When monoclinic Bi2Ba4S in C2/m, monoclinic is calculated with HSE06, the computed direct gap Eg^dir is 0.87 eV, the bandgap calculated with spin–orbit coupling (SOC) is 0.44 eV and the computed SOC-corrected minimum direct gap is 0.44 eV.
We ran r2SCAN+rVV10 on orthorhombic CdHg3Te4 in Pmn2_1, orthorhombic and found that its nearest-neighbour Cd–Te distance is 2.82 Å and its nearest-neighbour Hg–Te distance is 2.83 Å.